Calculated properties

| formula | symmetry | case | theory | result |
|---|---|---|---|---|
| CoNi<sub>2</sub>CuSn<sub>4</sub> | P3m1 | +1.12% [0001]/[11-20] shear strain | DFT (r2SCAN) | density of states within about 0.2 eV of the Fermi energy 0.555 states/eV per atom; elastic strain energy 0.500 meV per atom; τ 0.827 GPa |
| LaRu<sub>2</sub>GeP | I4mm | -1% (001) biaxial strain | r2SCAN+D3(BJ)-ATM | density of states within about 0.2 eV of the Fermi energy 0.437 states/eV per atom; elastic strain energy 3.486 meV per atom; ⟨σ<sub>∥</sub>⟩ (tension positive) -3.111 GPa |
| ScHfN<sub>2</sub> (110) | P4/mmm | film 4.5 angstroms in thickness | hybrid DFT (HSE06) | density of states within about 0.2 eV of the Fermi energy 0.316 states/eV per atom |
| W5MoNi2 | P-4m2 | - | DFT (r2SCAN) | density of states within about 0.2 eV of the Fermi energy 1.018 states/eV per atom |
| Ti<sub>2</sub>Se<sub>3</sub> | R-3c | +0.5% (0001) biaxial strain | GFN1-xTB (tight binding) | density of states within about 0.2 eV of the Fermi energy 4.010 states/eV per atom; elastic strain energy 0.310 meV per atom; ⟨σ<sub>∥</sub>⟩ (tension positive) 0.532 GPa |
| HfRu3C | Pm-3m | - | hybrid DFT (HSE06) | density of states within about 0.2 eV of the Fermi energy 0.180 states/eV per atom |
| Y4Ru2Ag | R-3m | - | DFT (r2SCAN) | density of states within about 0.2 eV of the Fermi energy 0.484 states/eV per atom |
| V<sub>5</sub>In<sub>4</sub> | I4/mmm | - | DFT (PBEsol) | density of states within about 0.2 eV of the Fermi energy 0.627 states/eV per atom |